{"formula": "trigonal VMnRbBr₆", "sg": "P312, no. 149", "xc": "GAM", "density of states within about 0.2 eV of the Fermi level [states/eV per atom]": 0.807, "spin polarisation near the Fermi level [%]": 100, "largest spin moment on one atom [μB]": 4.498}
{"formula": "monoclinic C₄H₄N₆S₂", "sg": "C2/c, no. 15", "case": "at 8 GPa", "xc": "rVV10", "remark": "doubtful: two programs disagree under rVV10", "electron effective mass [electron masses]": 2.72}
{"formula": "orthorhombic GaInCa₂Te₅", "sg": "Cmc2₁, no. 36", "xc": "r2SCAN+rVV10", "formation energy [eV per atom]": -1.01}
{"formula": "hexagonal Zn₃PdLa", "sg": "P6₃/mmc, no. 194", "xc": "r2SCAN", "reflectance (450 nm) [%]": 56, "reflectance (550 nm) [%]": 58, "reflectance (633 nm) [%]": 62, "reflectance (650 nm) [%]": 61}
{"formula": "tetragonal Ba₅CAs₂", "sg": "I4̄2d, no. 122", "xc": "r2SCAN", "remark": "the magnetic order is undecided", "largest atomic moment [μB]": 0.05, "magnetisation [T]": 0.02}
{"formula": "orthorhombic Mg₃Rb₄H₁₀", "sg": "Cmce, no. 64", "case": "hole trapped by its own lattice distortion", "xc": "r2SCAN", "trapping energy [eV]": 0.47, "level above valence band [eV]": 3.61, "distortion energy [eV]": 3.14}
{"formula": "orthorhombic Sn₂ScCuSe₅", "sg": "Cmc2₁, no. 36", "xc": "r2SCAN+rVV10", "states at Fermi level with spin-orbit coupling [per eV per atom]": 0.51}
{"formula": "orthorhombic Al₄PtCuTa₄", "sg": "Amm2, no. 38", "xc": "PET-OMat-S (machine-learned potential)", "shear modulus (Hill average) [GPa]": 69.06, "Young's modulus (Hill average) [GPa]": 181.6, "Poisson's ratio (Hill average)": 0.315, "longitudinal speed of sound in a polycrystal [km/s]": 4.752, "transverse speed of sound in a polycrystal [km/s]": 2.471, "elastic Debye temperature [K]": 326.7}
{"formula": "a-Al₀.₄₅Sr₀.₂₇Si₀.₂₃Ba₀.₀₅O₀.₈₅₃N₀.₄₀₁", "xc": "r2SCAN+rVV10", "remark": "a learned potential made the glass", "electronic dielectric constant": 3.22, "static dielectric constant": 10.7}
{"formula": "orthorhombic Er₂Ba₃P₄S₁₆", "sg": "Pbcn, no. 60", "case": "single point on the r2SCAN geometry", "xc": "G0W0 from r2SCAN", "remark": "4f levels left out", "computed least direct gap [eV]": 4.17}
{"formula": "rhombohedral PbSi₇C₃Ge₅", "sg": "R3m, no. 160", "case": "at 12 GPa", "xc": "PBEsol", "density of states within about 0.4 eV of the Fermi level [states/eV per atom]": 0.148}
{"formula": "monoclinic MnCa₂N₂", "sg": "C2/m, no. 12", "xc": "r2SCAN", "shear modulus [GPa]": 50, "Young's modulus [GPa]": 125}
{"formula": "tetragonal Co₃TaTi₂", "sg": "P4/mmm, no. 123", "xc": "vdW-DF2", "density of states within about 0.4 eV of the Fermi level [states/eV per atom]": 1.032}
{"formula": "tetragonal SnFeCu₂Se₄", "sg": "I4̄2m, no. 121", "case": "(101)-oriented surface, outermost layer a half-occupied layer of Sn, subsurface Se", "xc": "r2SCAN", "mean surface energy [J/m²]": 0.51, "mean tensile surface stress averaged over directions [N/m]": 0.5}
{"formula": "hexagonal GaN", "case": "beryllium–iron defect pair (Be(Ga)–Fe(Ga))", "xc": "r2SCAN", "transition level above valence band (+1/0) [eV]": 0.11, "transition level above valence band (0/-1) [eV]": 0.48, "transition level above valence band (-1/-2) [eV]": 2.92}
{"formula": "orthorhombic MgSrBaP₂", "sg": "Cmc2₁, no. 36", "case": "holes", "xc": "HSE06+SOC", "highest power factor over relaxation time (300 K) [×10¹⁰ W/(m K² s)]": 6.7, "highest power factor over relaxation time (600 K) [×10¹⁰ W/(m K² s)]": 19, "highest power factor over relaxation time (900 K) [×10¹⁰ W/(m K² s)]": 30}
{"formula": "CaHf3S6", "sg": "C2/m", "xc": "r2SCAN+rVV10, from the Fermi surface", "mean plasma frequency [eV]": 3.75}
{"formula": "monoclinic CdAg₂GeTeSe₃", "sg": "Cm, no. 8", "xc": "GW (G0W0 from HSE06)", "quasiparticle weight at valence top": 0.75, "quasiparticle weight at conduction bottom": 0.77}
{"formula": "trigonal Nb₂ZnBa₃O₉", "sg": "P3̄m1, no. 164", "xc": "HSE06", "computed least direct gap [eV]": 4.57, "computed band gap with spin-orbit coupling [eV]": 4.33}
{"formula": "trigonal BiSiTe₃", "sg": "P3̄1m, no. 162", "case": "iodine replacing tellurium (I(Te))", "xc": "HSE06", "transition level above valence band (+1/-1) [eV]": 0.96, "transition level below conduction band (+1/-1) [eV]": 0.21}
{"formula": "CdAt2", "sg": "I-42d", "xc": "PBEsol", "electron effective mass [electron masses]": 0.15}
{"formula": "trigonal NpCuNaBr₆", "sg": "P3̄1c, no. 163", "xc": "r2SCAN+U+rVV10", "mean Bader charge (Na) [e]": 0.88, "mean Bader charge (Cu) [e]": 0.61, "mean Bader charge (Np) [e]": 2.15, "mean Bader charge (Br) [e]": -0.60}
{"formula": "C18H30N4O8S2", "sg": "P-1", "xc": "HSE06", "computed least direct gap [eV]": 4.33, "computed band gap with spin-orbit coupling [eV]": 4.25}
{"formula": "MgCdSn2As4", "sg": "I-4", "case": "at 600 K", "xc": "r2SCAN+rVV10", "cubic forces at classical thermal displacements percent of harmonic": 26, "four phonon percent of heat carrying phonons scattering": 24, "tunnelling percent of conductivity": 3}